Calculated properties

DFT-r2SCAN gives MnFe2IrB2 [I41md, #109] a net moment per formula unit of 0.00 μB.

DFT-r2SCAN gives Sc6BeP [P21/m, #11] a magnetic moment of 3.14 μB/formula unit.

DFT-r2SCAN predicts that GdMg6Ag [Fm-3m, #225] has a net moment of 9.94 μB/formula unit.

r2SCAN+rVV10 predicts that LiGeBr3 [P1, #1] has a magnetic moment of 0.00 μB per formula unit.

DFT-r2SCAN predicts that Er3Ag2Ga9 [Immm, #71] (remark: 4f moments left out) has a total spin moment per formula unit of 0.00 μB.

HSE03 predicts that HoRu2Si2 [I4/mmm, #139] (remark: other calculations of this phase find no net moment) has a magnetic moment of 4.10 μB per formula unit.

r2SCAN+rVV10 gives YMgAgP2 [P3m1, #156] a total spin moment of 0.00 μB/formula unit.

DFT-r2SCAN predicts that TaWFeCoGeSi [Pmm2, #25] has a total spin moment of 0.00 μB per formula unit.